* La2O3-SiO2-HfO2 glass (molar ratio 49.3:32.8:17.9): r²SCAN (remark: a learned potential made the glass) zero-frequency dielectric constant 19.385
* amorphous Ge10P5Se78Te7: r²SCAN (remark: a learned potential made the glass) zero-frequency dielectric constant 10.404
* SnO2-Al2O3 glass (molar ratio 77.3:22.7): r²SCAN (remark: a learned potential made the glass) zero-frequency dielectric constant 12.466
* Si0.82Al0.18O0.92N0.66 glass: r²SCAN (remark: a learned potential made the glass) zero-frequency dielectric constant 6.18
* Nb2O5-doped HfO2 glass (13 mol% Nb2O5): r²SCAN (remark: a learned potential made the glass) zero-frequency dielectric constant 19.323
* Se51Ge37As12 glass: r²SCAN (remark: a learned potential made the glass) zero-frequency dielectric constant 13.7
* Te44Ge26Se25As5 glass: r²SCAN (remark: a learned potential made the glass) zero-frequency dielectric constant 18.722
* S53Te27Si20 glass: r2SCAN+rVV10 (remark: a learned potential made the glass) zero-frequency dielectric constant 9.43
* amorphous Si35B28Ca22Al15 oxide: r²SCAN (remark: a learned potential made the glass) zero-frequency dielectric constant 6.207
* S48Si24Ge22Te6 glass: r²SCAN (remark: a learned potential made the glass) zero-frequency dielectric constant 8.530
* N37Si63 glass (ρ = 2.671 g/cm³): r²SCAN (remark: a learned potential made the glass) zero-frequency dielectric constant 12.105